Computed values

[r2SCAN+rVV10] In2AlAsP2 (space group P2): conventional cell volume (72 atoms) = 1759 Å³
[PET-OMat-S (machine-learned potential)] zinc-blende ZnS (space group No. 216): conventional cell volume = 161.6 Å³, number of formula units Z = 4, volume per atom = 20.20 Å³
[r2SCAN+rVV10] tetragonal ScTe4 (space group No. 124): conventional cell volume (Z = 2) = 311.9 Å³
[DFT (LDA)] HfZrO4 (HZO) (space group No. 115): conventional cell volume (6 atoms) = 63.79 Å³
[PET-OMat-S (machine-learned potential)] trigonal InAl3As4 (space group No. 156): conventional cell volume = 199.6 Å³, number of formula units Z = 1
[DFT (LDA)] Ag2Al (space group P21/m): conventional cell volume (Z = 2) = 94.46 Å³
[DFT (r2SCAN)] GeTe2 (space group I-42d): conventional cell volume (Z = 4) = 432.5 Å³
[DFT (PBEsol)] BaSr3Zn2 (space group P4mm): conventional cell volume (6 atoms) = 219.0 Å³
[GFN1-xTB (tight binding)] trigonal Ge2Si (space group No. 156): conventional cell volume = 141.2 Å³, number of formula units Z = 2, volume per atom = 23.53 Å³
[r2SCAN+U] trigonal Mg2Mn2Ta2O9 (space group No. 165): conventional cell volume (Z = 2) = 339.0 Å³
[CHGNet 0.3.0 (machine-learned potential)] trigonal GaAl2P2As (space group No. 156): conventional cell volume (6 atoms) = 129.9 Å³
[DFT (PBEsol)] monoclinic Ag2HgSiSTe3 (space group No. 8): conventional cell volume = 450.4 Å³, number of formula units Z = 2
[DFT (r2SCAN)] hexagonal RhSn (space group No. 194): conventional cell volume (Z = 2) = 76.16 Å³
[r2SCAN+rVV10] TlHo2(AsO4)3 (space group C2/c): conventional cell volume (72 atoms) = 822.2 Å³
[MACE-MPA-0 (machine-learned potential)] Pb2RuTaO6 (space group Pmm2): conventional cell volume (10 atoms) = 135.6 Å³, volume per atom = 13.56 Å³
[PET-OMat-S (machine-learned potential)] orthorhombic LaCu4In (space group No. 65): conventional cell volume = 213.2 Å³, number of formula units Z = 2, volume per atom = 17.76 Å³